TiRu2 (space group Fd-3m) by SevenNet-0 (machine-learned potential) (remark: without LO-TO splitting) -> highest Γ-point phonon frequency 416 1/cm
B3 BeS, ε_biax = +1% in the (110) plane by PBEsol (remark: without LO-TO splitting) -> highest Γ-point phonon frequency 568 1/cm
Sc5PtAg4 (space group P4/mmm) by PET-OMat-S (machine-learned potential) (remark: without LO-TO splitting) -> highest Γ-point phonon frequency 234 1/cm
Fe3PdC (space group Pm-3m) by HISS (remark: without LO-TO splitting) -> highest Γ-point phonon frequency 740 1/cm
Fe2CoSn3 (space group Cmmm) by SevenNet-0 (machine-learned potential) (remark: without LO-TO splitting) -> highest Γ-point phonon frequency 245 1/cm
Na2CuAs (space group Cmcm), -2% uniaxial strain along [001] by HSE06 (remark: without LO-TO splitting) -> highest Γ-point phonon frequency 291 1/cm
RbSrH2F (space group P4/mmm), same cell size and shape as RbCaH2F by r2SCAN (remark: without LO-TO splitting) -> highest Γ-point phonon frequency 1432 1/cm
Pb7S2Se2Te3 (space group P-1) by PBEsol (remark: doubtful: it relaxed to a cell whose proportions differ from the given one's by over 8%; without LO-TO splitting) -> highest Γ-point phonon frequency 182 1/cm